When MgAg<sub>2</sub>Sb in I4/mmm is calculated with DFT (r2SCAN), the N(E<sub>F</sub>) is 0.26 per eV per atom.

When RbMnBrCl<sub>2</sub> in R-3m is calculated with r2SCAN+U+rVV10, the distance to the convex hull is 23 meV per atom and the volumetric mass density is 3.45 g/cm³.

We ran r2SCAN+rVV10 on C12H14ClN3 in P-1 and found that its EFG V<sub>zz</sub> (Cl) is 34.0 ×10²¹ V/m², its EFG asymmetry parameter η at the Cl site is 0.08, its unsigned quadrupole coupling constant (QCC) of Cl is 67.2 MHz and its highest-frequency Cl NQR line is 33.6 MHz.

We ran hybrid DFT (HSE06) on Ba vacancy in Ba4TiN4 in P-1 (site 2i at 0.25 0.73 0.46) and found that its transition level (+/2-) above E<sub>v</sub> is 0.16 eV and its transition level (+/2-) below E<sub>c</sub> is 1.51 eV.

We ran r2SCAN+rVV10 on amorphous Zr36Hf26La26Mg12 oxide (remark: a learned potential made the glass) and found that its clamped-ion relative permittivity is 4.30 and its static dielectric constant κ is 22.7.

We ran hybrid DFT (HSE06) on a (100)-oriented surface of Na<sub>2</sub>UO<sub>2</sub>(BO<sub>3</sub>) in Cmcm (terminated by Na (out of NaO), with O (out of NaO) and UO<sub>3</sub>B beneath, from the bulk band edges) and found that its E<sub>vac</sub> − E<sub>CBM</sub> is -0.78 eV.

When a (110)-oriented surface of Y<sub>3</sub>Co<sub>2</sub> in Pnnm (Y-terminated, with Y beneath) is calculated with DFT (r2SCAN), the mean of the two principal surface stresses (tension positive) is 1.1 N/m.

We ran DFT (r2SCAN) on LaAu2O4 in I41/a and found that its distance to the convex hull is 56 meV per atom, its E<sub>coh</sub> is 4.64 eV/atom, its volumetric mass density is 10.04 g/cm³ and its formation enthalpy with spin-orbit coupling is -1.493 eV/atom.